compound	space group	method	result
Ru2CaGe2	I4/mmm, #139	LDA	unit cell volume (10 atoms) 172.8 Å³
Ni4RhCoMg2C2	I4/mmm, #139	PET-OMat-S (machine-learned potential)	unit cell volume 227.9 Å³; number of formula units Z 2
Ba2TiSnO6	Fm-3m	PBEsol	unit cell volume (40 atoms) 532.4 Å³
TiW6Ta	P4/mmm, #123	PET-OMat-S (machine-learned potential)	unit cell volume 130.4 Å³; number of formula units Z 1
Ag32Y31La	Im-3m, #229	r²SCAN	unit cell volume 3063 Å³; number of formula units Z 2
AlMn3Nb2	P63/mmc, #194	r²SCAN	unit cell volume 177.4 Å³; number of atoms in the cell 12
CdSnS2	P4/mmm	SCAN	unit cell volume 88.51 Å³; number of formula units Z 1; volume per atom 22.13 Å³
HfZr3Se8	I-42m	PBE	unit cell volume 585.3 Å³; number of atoms in the cell 24